lead selenide Pb2Se5 in P1, hole-type charge carriers | r²SCAN+SOC (remark: The undoped crystal's own electrons and holes change the coefficient by 10 μV/K or more up to 10¹⁸ per cm³ at 300 K, up to 10¹⁹ at 600 K and up to 10²⁰ at 900 K, and the second set's often at heavier doping and lower temperature too. Those values, of which some even have their sign reversed, hang on the gap, and on giving electrons and holes the same relaxation time. r2SCAN usually makes a gap too narrow. HSE06 gives these bands a gap of 0.59 eV) | absolute Seebeck coefficient S(T = 300 K) at doping level N = 1e+18 cm⁻³ 367 μV/K | absolute Seebeck coefficient S(T = 300 K) at doping level N = 1e+19 cm⁻³ 251 μV/K | absolute Seebeck coefficient S(T = 300 K) at doping level N = 1e+20 cm⁻³ 104 μV/K | absolute Seebeck coefficient S(T = 300 K) at doping level N = 1e+21 cm⁻³ 62 μV/K
silver scandium titanium sulfide Ag3Sc3TiS8 in R-3m, n-type carriers | r²SCAN+SOC (remark: The undoped crystal's own electrons and holes change the coefficient by 10 μV/K or more up to 10¹⁸ per cm³ at 600 K and up to 10¹⁹ at 900 K, and the second set's often at heavier doping and lower temperature too. Those values, of which some even have their sign reversed, hang on the gap, and on giving electrons and holes the same relaxation time. r2SCAN usually makes a gap too narrow. HSE06 gives these bands a gap of 1.61 eV) | absolute Seebeck coefficient S(T = 300 K) at doping level N = 1e+18 cm⁻³ -720 μV/K | absolute Seebeck coefficient S(T = 300 K) at doping level N = 1e+19 cm⁻³ -522 μV/K | absolute Seebeck coefficient S(T = 300 K) at doping level N = 1e+20 cm⁻³ -326 μV/K | absolute Seebeck coefficient S(T = 300 K) at doping level N = 1e+21 cm⁻³ -140 μV/K
MgSe in R3m, holes | r²SCAN+SOC | absolute Seebeck coefficient S(T = 300 K) at doping level N = 1e+18 cm⁻³ 588 μV/K | absolute Seebeck coefficient S(T = 300 K) at doping level N = 1e+19 cm⁻³ 391 μV/K | absolute Seebeck coefficient S(T = 300 K) at doping level N = 1e+20 cm⁻³ 208 μV/K | absolute Seebeck coefficient S(T = 300 K) at doping level N = 1e+21 cm⁻³ 63 μV/K
bismuth scandium oxide Bi3ScO6 in P21/c, hole-type charge carriers | r²SCAN+SOC | absolute Seebeck coefficient S(T = 300 K) at doping level N = 1e+18 cm⁻³ 610 μV/K | absolute Seebeck coefficient S(T = 300 K) at doping level N = 1e+19 cm⁻³ 414 μV/K | absolute Seebeck coefficient S(T = 300 K) at doping level N = 1e+20 cm⁻³ 238 μV/K | absolute Seebeck coefficient S(T = 300 K) at doping level N = 1e+21 cm⁻³ 102 μV/K
Ag2HgSiTeSe3 in Cm, hole-type charge carriers | r²SCAN+SOC (remark: The undoped crystal's own electrons and holes change the coefficient by 10 μV/K or more up to 10¹⁹ per cm³ at 600 K and up to 10²⁰ at 900 K, and the second set's often at heavier doping and lower temperature too. Those values, of which some even have their sign reversed, hang on the gap, and on giving electrons and holes the same relaxation time. r2SCAN usually makes a gap too narrow. HSE06 gives these bands a gap of 0.81 eV) | absolute Seebeck coefficient S(T = 300 K) at doping level N = 1e+18 cm⁻³ 576 μV/K | absolute Seebeck coefficient S(T = 300 K) at doping level N = 1e+19 cm⁻³ 382 μV/K | absolute Seebeck coefficient S(T = 300 K) at doping level N = 1e+20 cm⁻³ 201 μV/K | absolute Seebeck coefficient S(T = 300 K) at doping level N = 1e+21 cm⁻³ 50 μV/K
chalcopyrite CuAlSe2, hole-type charge carriers | r²SCAN+SOC | absolute Seebeck coefficient S(T = 300 K) at doping level N = 1e+18 cm⁻³ 510 μV/K | absolute Seebeck coefficient S(T = 300 K) at doping level N = 1e+19 cm⁻³ 320 μV/K | absolute Seebeck coefficient S(T = 300 K) at doping level N = 1e+20 cm⁻³ 171 μV/K | absolute Seebeck coefficient S(T = 300 K) at doping level N = 1e+21 cm⁻³ 83 μV/K
BaAuGa intermetallic in P213, hole-type charge carriers | r²SCAN+SOC (remark: The undoped crystal's own electrons and holes change the coefficient by 10 μV/K or more up to 10²¹ per cm³ at 300 K, up to 10²¹ at 600 K and up to 10²¹ at 900 K, and the second set's often at heavier doping and lower temperature too. Those values hang on the overlap, and on giving electrons and holes the same relaxation time. r2SCAN can close a real gap. HSE06 gives these bands no gap) | absolute Seebeck coefficient S(T = 300 K) at doping level N = 1e+18 cm⁻³ 13 μV/K | absolute Seebeck coefficient S(T = 300 K) at doping level N = 1e+19 cm⁻³ 13 μV/K | absolute Seebeck coefficient S(T = 300 K) at doping level N = 1e+20 cm⁻³ 13 μV/K | absolute Seebeck coefficient S(T = 300 K) at doping level N = 1e+21 cm⁻³ 18 μV/K
yttrium silver selenide YAgSe2 in P212121, hole-type charge carriers | HSE06+SOC | absolute Seebeck coefficient S(T = 300 K) at doping level N = 1e+18 cm⁻³ 419 μV/K | absolute Seebeck coefficient S(T = 300 K) at doping level N = 1e+19 cm⁻³ 226 μV/K | absolute Seebeck coefficient S(T = 300 K) at doping level N = 1e+20 cm⁻³ 76 μV/K | absolute Seebeck coefficient S(T = 300 K) at doping level N = 1e+21 cm⁻³ 31 μV/K
zinc indium tin phosphide ZnIn2SnP4 in I-42m, hole-type charge carriers | HSE06+SOC | absolute Seebeck coefficient S(T = 300 K) at doping level N = 1e+18 cm⁻³ 491 μV/K | absolute Seebeck coefficient S(T = 300 K) at doping level N = 1e+19 cm⁻³ 300 μV/K | absolute Seebeck coefficient S(T = 300 K) at doping level N = 1e+20 cm⁻³ 143 μV/K | absolute Seebeck coefficient S(T = 300 K) at doping level N = 1e+21 cm⁻³ 44 μV/K
BaPt(SO4)2 in C2/m, holes | r²SCAN+SOC (remark: The holes are so heavy that they may hop rather than move in bands, which the calculation assumes) | absolute Seebeck coefficient S(T = 300 K) at doping level N = 1e+18 cm⁻³ 743 μV/K | absolute Seebeck coefficient S(T = 300 K) at doping level N = 1e+19 cm⁻³ 544 μV/K | absolute Seebeck coefficient S(T = 300 K) at doping level N = 1e+20 cm⁻³ 346 μV/K | absolute Seebeck coefficient S(T = 300 K) at doping level N = 1e+21 cm⁻³ 146 μV/K
Cs2UO4 in I4/mmm, holes | r²SCAN+SOC | absolute Seebeck coefficient S(T = 300 K) at doping level N = 1e+18 cm⁻³ 544 μV/K | absolute Seebeck coefficient S(T = 300 K) at doping level N = 1e+19 cm⁻³ 347 μV/K | absolute Seebeck coefficient S(T = 300 K) at doping level N = 1e+20 cm⁻³ 165 μV/K | absolute Seebeck coefficient S(T = 300 K) at doping level N = 1e+21 cm⁻³ 57 μV/K
yttrium bismuth oxide YBiO4 in C2/c, hole-type charge carriers | r²SCAN+SOC (remark: The undoped crystal's own electrons and holes change the coefficient by 10 μV/K or more up to 10¹⁸ per cm³ at 900 K, and the second set's often at heavier doping and lower temperature too. Those values hang on the gap, and on giving electrons and holes the same relaxation time. r2SCAN usually makes a gap too narrow. HSE06 gives these bands a gap of 2.27 eV) | absolute Seebeck coefficient S(T = 300 K) at doping level N = 1e+18 cm⁻³ 665 μV/K | absolute Seebeck coefficient S(T = 300 K) at doping level N = 1e+19 cm⁻³ 467 μV/K | absolute Seebeck coefficient S(T = 300 K) at doping level N = 1e+20 cm⁻³ 275 μV/K | absolute Seebeck coefficient S(T = 300 K) at doping level N = 1e+21 cm⁻³ 121 μV/K
barium copper indium sulfide BaCu3InS4 in Ama2, n-type carriers | r²SCAN+SOC | absolute Seebeck coefficient S(T = 300 K) at doping level N = 1e+18 cm⁻³ -322 μV/K | absolute Seebeck coefficient S(T = 300 K) at doping level N = 1e+19 cm⁻³ -143 μV/K | absolute Seebeck coefficient S(T = 300 K) at doping level N = 1e+20 cm⁻³ -41 μV/K
YOF in P21/c, hole-type charge carriers | r²SCAN+SOC | absolute Seebeck coefficient S(T = 300 K) at doping level N = 1e+18 cm⁻³ 775 μV/K | absolute Seebeck coefficient S(T = 300 K) at doping level N = 1e+19 cm⁻³ 577 μV/K | absolute Seebeck coefficient S(T = 300 K) at doping level N = 1e+20 cm⁻³ 379 μV/K | absolute Seebeck coefficient S(T = 300 K) at doping level N = 1e+21 cm⁻³ 186 μV/K
Ag2CdGeS4 in Pmn21, electrons | HSE06+SOC | absolute Seebeck coefficient S(T = 300 K) at doping level N = 1e+18 cm⁻³ -282 μV/K | absolute Seebeck coefficient S(T = 300 K) at doping level N = 1e+19 cm⁻³ -113 μV/K | absolute Seebeck coefficient S(T = 300 K) at doping level N = 1e+20 cm⁻³ -30 μV/K
In2SiS3 in P-1, holes | r²SCAN+SOC (remark: The undoped crystal's own electrons and holes change the coefficient by 10 μV/K or more up to 10¹⁸ per cm³ at 900 K, and the second set's often at heavier doping and lower temperature too. Those values hang on the gap, and on giving electrons and holes the same relaxation time. r2SCAN usually makes a gap too narrow. HSE06 gives these bands a gap of 1.02 eV) | absolute Seebeck coefficient S(T = 300 K) at doping level N = 1e+18 cm⁻³ 460 μV/K | absolute Seebeck coefficient S(T = 300 K) at doping level N = 1e+19 cm⁻³ 263 μV/K | absolute Seebeck coefficient S(T = 300 K) at doping level N = 1e+20 cm⁻³ 89 μV/K | absolute Seebeck coefficient S(T = 300 K) at doping level N = 1e+21 cm⁻³ 18 μV/K